First-principles data

ScGaO3 in R-3 was studied in r2SCAN meta-GGA, where its Sc 3d PDOS per atom integrated over occupied states equals 1.2, its VBM-referenced center of mass of the occupied Sc 3d partial DOS equals -2.24 eV, its Ga 4s PDOS per atom integrated over occupied states equals 0.5, its VBM-referenced center of mass of the occupied Ga 4s partial DOS equals -5.22 eV, its Ga 4p PDOS per atom integrated over occupied states equals 0.7 and its VBM-referenced center of mass of the occupied Ga 4p partial DOS equals -3.16 eV.

Within r2SCAN meta-GGA, BiGaMg14 in P-6m2, no. 187 is found to have a Ga 4s PDOS per atom integrated over occupied states of 1.8, a normalized first moment of the occupied Ga 4s projected density of states about E_F of -6.02 eV, a Ga 4p PDOS per atom integrated over occupied states of 3.5, a normalized first moment of the occupied Ga 4p projected density of states about E_F of -2.60 eV, a Bi 6s PDOS per atom integrated over occupied states of 1.9 and a normalized first moment of the occupied Bi 6s projected density of states about E_F of -11.53 eV.